Simulation summary

* Ti<sub>2</sub>Pd<sub>5</sub>Ag<sub>4</sub>Pb (No. 123): r2SCAN magnetic moment 0.00 μB per formula unit
* Ti<sub>6</sub>WRh<sub>5</sub> (No. 65): r2SCAN magnetic moment 0.00 μB per formula unit
* YTaRu<sub>2</sub> (No. 123): r2SCAN magnetic moment 0.00 μB per formula unit
* MnFeSe2F2 (Pm): r²SCAN+rVV10 (remark: another spin order may be lower) magnetic moment 7.95 μB per formula unit
* LiLu(CN<sub>2</sub>)<sub>2</sub> (No. 12): r2SCAN magnetic moment 0.00 μB per formula unit
* Hf2TiVN4 (Cmmm): RPBE (remark: another spin order may be lower) magnetic moment 1.04 μB per formula unit
* osmium dioxide (No. 136): optB88-vdW magnetic moment 0.00 μB per formula unit
* Bi<sub>2</sub>SnTe<sub>4</sub> (No. 166): PBE magnetic moment 0.00 μB per formula unit
* LaZrGe (No. 139): r2SCAN magnetic moment 1.60 μB per formula unit
* rhombohedral zinc indium sulfide: PBE magnetic moment 0.00 μB per formula unit
* Cr<sub>3</sub>Pt<sub>4</sub>Cu (No. 123): LDA (remark: not the ground state; doubtful) magnetic moment 0.00 μB per formula unit
* HfFeSb (No. 216): r2SCAN magnetic moment 1.00 μB per formula unit
* Fe2CoGa (F-43m): WC magnetic moment 5.56 μB per formula unit
* Mn<sub>2</sub>FeTaO<sub>6</sub> (No. 146): r²SCAN+U magnetic moment 5.0 μB per formula unit
* Cu4Co8Sn3Si (R-3m): PBEsol magnetic moment 0.38 μB per formula unit
* K<sub>2</sub>Pd<sub>4</sub>In<sub>3</sub> (No. 164): r²SCAN+rVV10 magnetic moment 0.00 μB per formula unit
* Be<sub>2</sub>SnSiP<sub>4</sub> (No. 115): r2SCAN magnetic moment 0.00 μB per formula unit
* SrRh<sub>6</sub>B<sub>4</sub> (No. 191): r2SCAN magnetic moment 0.00 μB per formula unit
* Ti<sub>7</sub>AlO<sub>12</sub> (No. 1): PBEsol (remark: another spin order may be lower) magnetic moment 1.54 μB per formula unit
* PtGa (No. 194): r2SCAN magnetic moment 0.00 μB per formula unit
* Hf<sub>2</sub>Se<sub>3</sub> (No. 9): r2SCAN magnetic moment 0.00 μB per formula unit
* ZrMn<sub>2</sub>Zn<sub>3</sub> (No. 123): LDA (remark: not the ground state) magnetic moment 5.71 μB per formula unit
* perovskite KCuF3 (I4/mcm): HSE06+D3 magnetic moment 0.00 μB per formula unit
* Sc<sub>5</sub>W<sub>3</sub>IrHg (No. 160): r²SCAN+rVV10 magnetic moment 0.00 μB per formula unit
* NpMoO<sub>4</sub>(OH)<sub>2</sub> (No. 2): r2SCAN magnetic moment 3.0 μB per formula unit
* Eu<sub>2</sub>CdPb (No. 225): r2SCAN magnetic moment 14.09 μB per formula unit
* lanthanum aluminate (No. 140): r2SCAN magnetic moment 0.00 μB per formula unit
* MgTiSn (No. 129): r2SCAN magnetic moment 0.00 μB per formula unit
* Ba3Zn3N4 (P-1): r2SCAN magnetic moment 0.00 μB per formula unit
* lanthanum tantalum oxynitride (No. 9): r2SCAN magnetic moment 0.00 μB per formula unit
* CuZnGe<sub>2</sub>O<sub>6</sub> (No. 15): r2SCAN magnetic moment 0.00 μB per formula unit
* VAg<sub>3</sub> (No. 194): LDA magnetic moment 0.00 μB per formula unit